When MnPd3Cu3 (P63/m) is calculated with r2SCAN meta-GGA, the manganese electric field gradient (V_zz) is 1.93 ×10²¹ V/m², the asymmetry parameter η of the Mn EFG tensor is 0.00, the magnitude of e²qQ/h at the Mn site is 15.4 MHz, the maximum manganese nuclear quadrupole resonance (NQR) frequency is 4.61 MHz, the palladium electric field gradient (V_zz) is 3.74 ×10²¹ V/m² and the asymmetry parameter η of the Pd EFG tensor is 0.35.